F on O's site next to N on O's site in bixbyite In2O3 in Ia-3 was studied in r2SCAN, where its E(d = 4.33 Å) − E(nearest pair) for q = 0 (lowest found) equals 0.30 eV.

Within r2SCAN, N on O's site next to a vacancy of O in rutile SnO2 in P42/mnm is found to have an E(d = 4.12 Å) − E(nearest pair) for q = +1 (lowest found) of 0.68 eV, an E(d = 4.13 Å) − E(nearest pair) for q = +1 (lowest found) of 0.68 eV, an E(d = 4.71 Å) − E(nearest pair) for q = +1 (lowest found) of 0.86 eV and an E(d = 4.76 Å) − E(nearest pair) for q = +1 (lowest found) of 0.80 eV.